Simulation summary

Ba5Sb3Cl (P6_3/mcm)
functional: PBE
unit-cell volume (Z = 2): 702.2 Å³
volume per atom: 39.01 Å³

Li3Ru (P6_3/mmc)
functional: HSE06
remark: doubtful
unit-cell volume (8 atoms): 112.2 Å³

YTiTaO6 (P42nm)
functional: r²SCAN
unit-cell volume: 219.7 Å³
number of formula units Z: 2

D03 Fe3Al
functional: LDA
unit-cell volume (Z = 4): 170.1 Å³

Ba6PtN (P-31m)
functional: r2SCAN+rVV10
unit-cell volume: 394.0 Å³
number of formula units Z: 1

Cd2AsP3 (C2)
functional: PBEsol
unit-cell volume: 268.7 Å³
number of formula units Z: 2

Ba3SiO (P6_3/m)
functional: HSE06
unit-cell volume: 309.0 Å³
number of formula units Z: 2
volume per atom: 30.90 Å³

MgCdSi (P6/mmm)
functional: r²SCAN
unit-cell volume: 115.1 Å³
number of formula units Z: 2

MnPd12Au8In3 (P3m1)
functional: r²SCAN
unit-cell volume: 392.6 Å³
number of atoms in the cell: 24

Sc3InY2N6 (Pmmm)
functional: HSE06
unit-cell volume: 152.0 Å³
number of formula units Z: 1

KZnGaF6 (Imma)
functional: r²SCAN
unit-cell volume (Z = 4): 531.4 Å³

Sr6HfO8 (Fm-3m)
functional: r²SCAN
unit-cell volume (60 atoms): 1040 Å³

B4N3As (P3m1)
functional: PBEsol
unit-cell volume: 59.63 Å³
number of formula units Z: 1

LiH3F4 (R-3c)
functional: r²SCAN
unit-cell volume (hexagonal axes, 48 atoms): 389.8 Å³
volume per atom: 8.120 Å³

Nb2CoPd (P4/mmm)
functional: r²SCAN
unit-cell volume: 60.92 Å³
number of atoms in the cell: 4

Ca4ZrTi3Ge4O20 (P-1)
functional: r²SCAN
unit-cell volume: 394.9 Å³
number of atoms in the cell: 32